tetragonal TlAlAs₂ in #123 / GGA-PBEsol / unit cell volume: 84.70 Å³ / number of atoms in the cell: 4
rhombohedral Y₈SnSb₃Te₄ in #166 / r2SCAN+rVV10 / unit cell volume (hexagonal axes): 1412 Å³ / number of atoms in the cell: 48
rhombohedral Y₂Fe₃Co₁₄ in #166 / r²SCAN / unit cell volume (hexagonal axes, 57 atoms): 729.6 Å³
TiCoNi in Imma / EAM (force field) / unit cell volume: 155.8 Å³ / number of formula units Z: 4
monoclinic ordered Cd₀.₇₅Zn₀.₂₅S₀.₇₅Te₀.₂₅ in #6 / Stillinger-Weber (force field) / unit cell volume: 205.5 Å³ / number of atoms in the cell: 8 / volume per atom: 25.69 Å³
hexagonal Y₆IrTe₂ in #189 / r2SCAN+rVV10 / unit cell volume: 240.1 Å³ / number of atoms in the cell: 9
orthorhombic MoCr₅ in #65 / GGA-PBEsol / unit cell volume (Z = 2): 142.8 Å³ / volume per atom: 11.90 Å³
rhombohedral CdB₂GeO₆ in #148 / LDA / unit cell volume (hexagonal axes, Z = 3): 282.5 Å³